DFT-r2SCAN run on niobium arsenide [I4₁md], Ir in dilute solid solution (remark: it replaces Nb; with a chemical potential of -1.35 eV for the replaced atom) finished: enthalpy of solution from the pure element = 1.43 eV
DFT-r2SCAN run on FePd₂ [I4/mmm], Sr in dilute solid solution (remark: it replaces Pd; with a chemical potential of -0.24 eV for the replaced atom) finished: enthalpy of solution from the pure element = 1.22 eV
DFT-r2SCAN run on Nb3GaC [Cmcm], dilute Sr solute (remark: it replaces Nb; with a chemical potential of -0.49 eV for the replaced atom) finished: enthalpy of solution from the pure element = 3.62 eV
DFT-r2SCAN run on CuAu-I-type MnPd, Ca in dilute solid solution (remark: it replaces Mn; with a chemical potential of -0.74 eV for the replaced atom) finished: enthalpy of solution from the pure element = 0.15 eV
DFT-r2SCAN run on YFe₂Al₁₀ [Cmcm], P in dilute solid solution (remark: it replaces Al; with a chemical potential of -0.11 eV for the replaced atom) finished: enthalpy of solution from the pure element = -0.12 eV
DFT-r2SCAN run on AlB2-type tantalum diboride, Ag in dilute solid solution (remark: it replaces Ta; with a chemical potential of -1.32 eV for the replaced atom) finished: enthalpy of solution from the pure element = 2.60 eV
DFT-r2SCAN run on η2-CuAl [C2/m], dilute Ta solute (remark: it replaces Al; with a chemical potential of -0.26 eV for the replaced atom) finished: enthalpy of solution from the pure element = 1.47 eV
DFT-r2SCAN run on Ta₃Ge [I4̄], Si in dilute solid solution (remark: it replaces Ge; with a chemical potential of -1.24 eV for the replaced atom) finished: enthalpy of solution from the pure element = -1.84 eV
DFT-r2SCAN run on B20 manganese monosilicide [P2₁3], Sb in dilute solid solution (remark: it replaces Si; with a chemical potential of -0.14 eV for the replaced atom) finished: enthalpy of solution from the pure element = 1.99 eV
DFT-r2SCAN run on Hf6CO [P-31c], dilute Al solute (remark: it replaces Hf; with a chemical potential of -0.06 eV for the replaced atom) finished: enthalpy of solution from the pure element = 0.85 eV
DFT-r2SCAN run on Ca₃Rh₈B₆ [Fmmm], Cu in dilute solid solution (remark: it replaces Rh; with a chemical potential of -0.71 eV for the replaced atom) finished: enthalpy of solution from the pure element = 0.77 eV
DFT-r2SCAN run on B2 FeCo, Rh in dilute solid solution (remark: it replaces Co; with a chemical potential of -0.33 eV for the replaced atom) finished: enthalpy of solution from the pure element = -0.14 eV
DFT-r2SCAN run on NaCl-type manganese mononitride, Cu in dilute solid solution (remark: it replaces Mn; with a chemical potential of -0.57 eV for the replaced atom) finished: enthalpy of solution from the pure element = 1.86 eV
DFT-r2SCAN run on epsilon-iron monosilicide, V in dilute solid solution (remark: it replaces Fe; with a chemical potential of -0.26 eV for the replaced atom) finished: enthalpy of solution from the pure element = -0.24 eV
DFT-r2SCAN run on C49 zirconium disilicide, Ir in dilute solid solution (remark: it replaces Si; with a chemical potential of -0.01 eV for the replaced atom) finished: enthalpy of solution from the pure element = -0.03 eV
DFT-r2SCAN run on Ti3SiN [Cmcm], dilute O solute on N's site (remark: with a chemical potential of -4.2 eV for the replaced atom) finished: enthalpy of solution from the pure element = -5.77 eV
DFT-r2SCAN run on ZrSn₂ [Fddd], Cu in dilute solid solution (remark: it replaces Sn; with a chemical potential of -0.11 eV for the replaced atom) finished: enthalpy of solution from the pure element = 1.14 eV
DFT-r2SCAN run on eta-Ta₂N₃, Al in dilute solid solution (remark: it replaces Ta; with a chemical potential of -1.7 eV for the replaced atom) finished: enthalpy of solution from the pure element = -0.20 eV
DFT-r2SCAN run on ThCr2Si2-type BaRu₂As₂, Mn in dilute solid solution (remark: it replaces Ru; with a chemical potential of -0.48 eV for the replaced atom) finished: enthalpy of solution from the pure element = -0.08 eV
DFT-r2SCAN run on NiSi2 [Fm-3m], dilute Se solute (remark: it replaces Si; with a chemical potential of -0.1 eV for the replaced atom) finished: enthalpy of solution from the pure element = 1.56 eV
DFT-r2SCAN run on delta-hafnium nitride, Ru in dilute solid solution (remark: it replaces Hf; with a chemical potential of -1.16 eV for the replaced atom) finished: enthalpy of solution from the pure element = 3.51 eV
DFT-r2SCAN run on titanium diantimonide [I4/mcm], Si in dilute solid solution (remark: it replaces Sb; with a chemical potential of -0.12 eV for the replaced atom) finished: enthalpy of solution from the pure element = 0.65 eV
DFT-r2SCAN run on delta-tantalum nitride, Ru in dilute solid solution (remark: it replaces Ta; with a chemical potential of -0.6 eV for the replaced atom) finished: enthalpy of solution from the pure element = 2.23 eV
DFT-r2SCAN run on CsCl-type TiRe, Si in dilute solid solution (remark: it replaces Re; with a chemical potential of -0.52 eV for the replaced atom) finished: enthalpy of solution from the pure element = -1.44 eV